According to r²SCAN, ZnTiO3 in Cmc21, orthorhombic (remark: signs depend on the cell's orientation) has an ionic contribution to the electro-optic coefficient r42 of 39.5 pm/V, an ionic contribution to the electro-optic coefficient r51 of 23.4 pm/V, an ionic contribution to the electro-optic coefficient r33 of 13.4 pm/V, an ionic contribution to the electro-optic coefficient r23 of 7.44 pm/V and an ionic contribution to the electro-optic coefficient r13 of 2.71 pm/V. According to r²SCAN, Zr6O11 in Pmm2, orthorhombic (remark: signs depend on the cell's orientation) has an ionic contribution to the electro-optic coefficient r51 of 9.24 pm/V, an ionic contribution to the electro-optic coefficient r42 of 7.39 pm/V, an ionic contribution to the electro-optic coefficient r23 of -0.17 pm/V, an ionic contribution to the electro-optic coefficient r13 of -0.53 pm/V and an ionic contribution to the electro-optic coefficient r33 of -1.27 pm/V. According to r²SCAN, BaZn2Ti2O7 in Imm2, orthorhombic (remark: signs depend on the cell's orientation) has an ionic contribution to the electro-optic coefficient r51 of 11.2 pm/V, an ionic contribution to the electro-optic coefficient r42 of 5.00 pm/V, an ionic contribution to the electro-optic coefficient r23 of 2.53 pm/V, an ionic contribution to the electro-optic coefficient r13 of 2.61 pm/V and an ionic contribution to the electro-optic coefficient r33 of 0.15 pm/V. At the r²SCAN level, SrMgSi2P4 in I-4, tetragonal (remark: signs depend on the cell's orientation) shows an ionic contribution to the electro-optic coefficient r51 of 0.08 pm/V, an ionic contribution to the electro-optic coefficient r63 of -0.60 pm/V, an ionic contribution to the electro-optic coefficient r13 of -0.40 pm/V and an ionic contribution to the electro-optic coefficient r41 of 0.55 pm/V. At the r2SCAN and r2SCAN+rVV10 level, BaZnSnS4 in Fdd2, orthorhombic (remark: signs depend on the cell's orientation) shows an ionic contribution to the electro-optic coefficient r42 of -0.68 pm/V, an ionic contribution to the electro-optic coefficient r23 of 0.15 pm/V, an ionic contribution to the electro-optic coefficient r33 of 0.11 pm/V, an ionic contribution to the electro-optic coefficient r13 of 0.10 pm/V and an ionic contribution to the electro-optic coefficient r51 of 0.14 pm/V. According to r2SCAN and r2SCAN+rVV10, Se2S in P1, triclinic (remark: signs depend on the cell's orientation) has an ionic contribution to the electro-optic coefficient r22 of -0.62 pm/V, an ionic contribution to the electro-optic coefficient r11 of -0.43 pm/V, an ionic contribution to the electro-optic coefficient r12 of -0.53 pm/V, an ionic contribution to the electro-optic coefficient r33 of -0.16 pm/V, an ionic contribution to the electro-optic coefficient r31 of -0.49 pm/V and an ionic contribution to the electro-optic coefficient r51 of -0.21 pm/V. According to r²SCAN, CaAl2SiO6 in C2, monoclinic (remark: signs depend on the cell's orientation) has an ionic contribution to the electro-optic coefficient r22 of 0.26 pm/V, an ionic contribution to the electro-optic coefficient r43 of -0.32 pm/V, an ionic contribution to the electro-optic coefficient r32 of -0.29 pm/V, an ionic contribution to the electro-optic coefficient r63 of -0.05 pm/V, an ionic contribution to the electro-optic coefficient r12 of -0.03 pm/V and an ionic contribution to the electro-optic coefficient r41 of -0.03 pm/V.